First-principles data

V6FeRu [Cmmm]; r2SCAN with spin–orbit coupling; orbital moment of Ru for a-axis magnetisation: 0.005 μB